Task: estimate the LDA result for Al2Ga2N3As in Cm, no. 8.
Answer: unit cell volume (Z = 2) 209.2 Å³

Q: What does r2SCAN+rVV10 give for Li3Tl3ZnBr8 in R-3m, no. 166?
A: The unit cell volume (hexagonal axes, Z = 3) is 1250 Å³.

Task: estimate the BLYP result for Sr2Ti2As2OF2 in I4/mmm.
Answer: unit cell volume (Z = 2) 339.5 Å³

Task: estimate the PET-OMat-S (machine-learned potential) result for CdMgS2 in P3m1, no. 156.
Answer: unit cell volume 98.46 Å³ and number of formula units Z 1

Task: estimate the r2SCAN result for In4PSb3 in P-4m2, no. 115.
Answer: unit cell volume (8 atoms) 261.3 Å³ and volume per atom 32.66 Å³

Task: estimate the EAM (force field) result for TiNi2Al in Fm-3m, no. 225.
Answer: unit cell volume 222.7 Å³ and number of atoms in the cell 16

Q: What does PBEsol give for Cs2AlHF4 in P4/mmm, no. 123?
A: The unit cell volume (Z = 1) is 161.6 Å³ and the volume per atom is 20.20 Å³.

Q: What does MACE-MPA-0 (machine-learned potential) give for Ta7Pt6 in R-3m, no. 166?
A: The unit cell volume (hexagonal axes) is 654.5 Å³ and the number of atoms in the cell is 39.

Task: estimate the r2SCAN result for LaFeC2 in Cc, no. 9.
Answer: unit cell volume 223.5 Å³, number of formula units Z 4 and volume per atom 13.97 Å³

Task: estimate the PET-OMAD-S (machine-learned potential) result for Ge5SSe3Te in R3m, no. 160.
Answer: unit cell volume (hexagonal axes) 668.1 Å³ and number of formula units Z 3

Q: What does PET-OMAD-S (machine-learned potential) give for antiperovskite La3AlN in Pm-3m?
A: The unit cell volume (5 atoms) is 130.0 Å³.

Task: estimate the PBE result for Cs2AgAlH6 in Fm-3m, no. 225.
Answer: unit cell volume (Z = 4) 612.7 Å³ and volume per atom 15.32 Å³

Q: What does r2SCAN+D3(BJ) give for BaCdBiF in P4/nmm, no. 129?
A: The unit cell volume (8 atoms) is 210.9 Å³.

Q: What does r2SCAN+rVV10 give for SrMg5Bi4 in P-3m1, no. 164?
A: The unit cell volume (Z = 1) is 296.0 Å³.

Q: What does HSE06 give for Ti2PoO6 in P-1, no. 2?
A: The unit cell volume (18 atoms) is 222.3 Å³.

Q: What does r2SCAN give for Ti2PS in R3m, no. 160?
A: The unit cell volume (hexagonal axes, Z = 3) is 185.3 Å³ and the volume per atom is 15.44 Å³.

Q: What does r2SCAN give for disodium metasilicate in Cmc2_1, no. 36?
A: The unit cell volume is 305.8 Å³, the number of formula units Z is 4 and the volume per atom is 12.74 Å³.

Task: estimate the HSE12 result for GePbC in I4_1md, no. 109.
Answer: unit cell volume (Z = 4) 245.4 Å³ and volume per atom 20.45 Å³

Q: What does PBEsol give for CdHg3Te4 in I-42m, no. 121?
A: The unit cell volume is 552.1 Å³ and the number of formula units Z is 2.

Task: estimate the rev-vdW-DF2 result for MoTaTe4 in P-6m2, no. 187.
Answer: unit cell volume 156.4 Å³ and number of formula units Z 1

Task: estimate the PBE+U result for BaSrCrO4 in Pna21.
Answer: unit cell volume (Z = 4) 475.4 Å³ and volume per atom 16.98 Å³

Q: What does r2SCAN give for CsCdH3 in Pnma, no. 62?
A: The unit cell volume (Z = 4) is 448.6 Å³.

Task: estimate the r2SCAN+U result for Cs3NiO2(CO3) in P-1, no. 2.
Answer: unit cell volume 441.2 Å³, number of formula units Z 2 and volume per atom 22.06 Å³

Task: estimate the r2SCAN+rVV10 result for TiSnPtS6 in P3m1, no. 156.
Answer: unit cell volume (Z = 1) 184.8 Å³